| compound | symmetry | theory | WGP extinction ratio at 365 nm [dB] | WGP transmission T (λ = 365 nm) [%] |
|---|---|---|---|---|
| CuTiW3 | No. 129 | Meep, on r2SCAN | 36.9 | 65 |